Simulation summary

With r2SCAN, we obtain for ZrReSi (space group P6̄2m) a unit cell volume (Z = 3) of 144.1 Å³ and a volume per atom of 16.01 Å³.